Ca3Zn8 (space group Immm) / DFT-r2SCAN / ratio of absorption cross-section to particle volume for a small sphere suspended in water at wavelengths of 400 to 700 nm 31 μm²/μm³ / ratio of absorption cross-section to particle volume for a small sphere suspended in water at wavelengths of 700 to 1350 nm 2.9 μm²/μm³
Sb3Te2 (space group R-3m) / r2SCAN+rVV10 / density ρ 6.60 g/cm³ / formation energy with respect to competing phases 36 meV atom⁻¹ / atomization energy per atom 2.73 eV atom⁻¹ / total DOS at the Fermi energy 0.54 per eV per atom
α-quartz silica, F–C complex (F_i–C_Si) / PBE0 (remark: some electrons of C_Si–F_i(-3) may be the host's own; C_Si–F_i(-3) may not be converged; C_Si–F_i can rearrange into a lower defect; some electrons of C_Si(-2) may be the host's own; the host may rearrange around C_Si(-2); F_i can rearrange into a lower defect) / binding energy of the complex (energy cost of separating the pair) for C_Si^2- + F_i^- → (C_Si–F_i)^3- -0.70 eV
Zn–Sn–Ga–O glass (19.2 at.% Zn, 15.1 at.% Sn, 6.5 at.% Ga and 59.2 at.% O) / r2SCAN+rVV10 (remark: a learned potential made the glass) / density ρ 6.07 g/cm³
Y2PdPtIn4 (space group Amm2) / DFT-r2SCAN / ħω_p (intraband, unscreened) 3.82 eV / minimum Drude plasma frequency over polarization directions 3.10 eV / lowest plasmon excitation energy 12.47 eV / Q_LSP (−ε′/ε″) at 633 nm 0.12 / solar absorptivity of the opaque material 44 % / visible transmittance T_vis at a film thickness of 10 nm 25 %
LiFeSi2O6 clinopyroxene (space group P2_1/c) / r2SCAN+U / rms displacement u_rms of Si along [100] at T = 298 K 0.061 Å / u_rms(Si) along b at 298 K 0.069 Å / root mean square atomic displacement (Si, ∥ c, 298 K) 0.061 Å / rms displacement u_rms of O along [100] at T = 298 K 0.080 Å / u_rms(O) along b at 298 K 0.091 Å / root mean square atomic displacement (O, ∥ c, 298 K) 0.081 Å
CaGa2B2O7 (space group R32) / DFT-HSE06 / computed electronic band gap 5.76 eV
TiMo2 (space group Cmcm) / EAM (force field) (remark: without LO-TO splitting) / highest phonon wavenumber at q = 0 (without LO–TO splitting) 304 1/cm
Ca2LaNbO6 (space group R3), O vacancy, site 9b at 0.07 0.67 0.28 / DFT-HSE06 (remark: further charges may be stable) / transition level ε(+/2+) measured from the VBM 3.55 eV / transition level ε(+/2+) measured down from the CBM 1.77 eV / transition level ε(0/+) measured from the VBM 4.20 eV / transition level ε(0/+) measured down from the CBM 1.12 eV
Sr3Al2VO9 (space group P-3m1) / DFT-r2SCAN / maximum local spin magnetic moment μ_spin within a sphere 0.20 μ_B
Na2TlCu2Cl6 (space group P-1) / r2SCAN+rVV10 / saturation magnetic polarisation Js 0.044 T / Fermi-level spin polarization -100 %
Ca2NF (space group Fd-3m) / PET-MAD-S 1.6 (machine-learned potential) / cell volume per atom 15.4 A^3/atom
h-yttrium indium oxide, neutral O-site vacancy, site 4b at 1/3 2/3 0.24, O-rich / DFT-r2SCAN / energy of formation 3.91 eV
Y2Ir3AuGe4 (space group P-4m2), 193Ir Mössbauer spectrum / DFT-r2SCAN / average isomer shift relative to Ir metal 0.26 mm/s
Lu2ReC2 (space group Pnma) / DFT-r2SCAN / bulk modulus B0 141 GPa
RaSrCaFeO6 (space group F-43m) / PBEsol+U / density of states within about 0.2 eV of the Fermi energy 0.468 states/eV per atom / spin polarisation of the electronic states near the Fermi level -80.91 % / largest local spin magnetic moment μ_spin 2.899 μ_B
V2C (010) [Pbcn] on InGaSb2 (100) [P-4m2] [zincblende (110)] / r2SCAN+rVV10 (remark: this method failed a lab check: work of separation) / work of separation W_sep 2.46 J/m²
TiV3C2As2 (space group P3m1) / DFT-r2SCAN / interband part of Im ε(ω) at a photon energy of 0.5 eV 56 / interband part of Im ε(ω) at a photon energy of 0.75 eV 45 / interband part of Im ε(ω) at a photon energy of 1 eV 48 / interband part of Im ε(ω) at a photon energy of 1.25 eV 41 / interband part of Im ε(ω) at a photon energy of 1.5 eV 32 / interband part of Im ε(ω) at a photon energy of 2 eV 20
Ba2Au5Bi3 (space group Ibam) / r2SCAN+rVV10 / E_form -0.52 eV atom⁻¹
Ca2Pt3CuGa4 (space group P-4m2) / DFT-r2SCAN / interband part of Im ε(ω) at a photon energy of 0.5 eV 103 / interband part of Im ε(ω) at a photon energy of 0.75 eV 66 / interband part of Im ε(ω) at a photon energy of 1 eV 43 / interband part of Im ε(ω) at a photon energy of 1.25 eV 29 / interband part of Im ε(ω) at a photon energy of 1.5 eV 21 / interband part of Im ε(ω) at a photon energy of 2 eV 12
NaCu2ThCl8 (space group P-1) / DFT-HSE06 / computed minimum vertical gap between the valence and conduction bands 1.05 eV / computed electronic band gap Eg with SOC included 1.05 eV
Cs6LiTl5Sn7 (space group P1) / DFT-r2SCAN / cell volume per atom 40.9 A^3/atom
MgPtO3 (space group R3c) / DFT-r2SCAN / mass-specific isochoric heat capacity at 298 K 0.335 J/g·K
NiIr2Zn8 (space group Immm) / DFT-r2SCAN / R at λ = 450 nm 51 % / R at λ = 550 nm 57 % / R at λ = 633 nm 59 % / R at λ = 650 nm 60 %
PtAgAu2 (space group P4/mmm) / DFT-r2SCAN / n(Pt 5d) per atom summed over filled states 9.3 / centroid of the occupied Pt 5d PDOS (EF = 0) -2.23 eV / n(Ag 4d) per atom summed over filled states 9.8 / centroid of the occupied Ag 4d PDOS (EF = 0) -4.32 eV / n(Au 5d) per atom summed over filled states 9.7 / centroid of the occupied Au 5d PDOS (EF = 0) -4.09 eV
TaAlSi (space group Pmn2_1), 2 + 2 superlattice / DFT-HSE06 / computed electronic band gap 0.00 eV
La2CuAu (space group Amm2) / DFT-r2SCAN / interband part of Im ε(ω) at a photon energy of 0.5 eV 85 / interband part of Im ε(ω) at a photon energy of 0.75 eV 53 / interband part of Im ε(ω) at a photon energy of 1 eV 39 / interband part of Im ε(ω) at a photon energy of 1.25 eV 31 / interband part of Im ε(ω) at a photon energy of 1.5 eV 20 / interband part of Im ε(ω) at a photon energy of 2 eV 11
AgH2I3 (space group P-1) / r2SCAN+rVV10 / electric field gradient Vzz at Ag 2.40 ×10²¹ V/m² / η of the EFG at Ag 0.37
Ba2InSbS5 (space group Pnma), (011) surface plane / r2SCAN+rVV10 / γ_surf 0.34 J/m²
Ni2PdPt3 (space group P4/mmm) / DFT-r2SCAN / n(Ni 3d) per atom summed over filled states 8.7 / centroid of the occupied Ni 3d PDOS (EF = 0) -2.21 eV / n(Pd 4d) per atom summed over filled states 9.3 / centroid of the occupied Pd 4d PDOS (EF = 0) -2.73 eV / n(Pt 5d) per atom summed over filled states 9.0 / centroid of the occupied Pt 5d PDOS (EF = 0) -3.51 eV
CsNaPtP2 (space group Cmcm) / r2SCAN+rVV10 shifted to the HSE06 gap / computed onset energy in excess of the band gap Eg 0.19 eV / direct optical absorption onset E_onset at 10 μm⁻¹ 1.51 eV / direct absorption coefficient at 589 nm 30 per μm / ideal solar conversion efficiency of a 0.5 micron thick PV cell without phonon-assisted absorption 25.8 %
BaTeS3 (space group Pnma), Te 3d5/2 level / DFT-HSE06 / binding energy EB (E_VBM = 0) 570.88 eV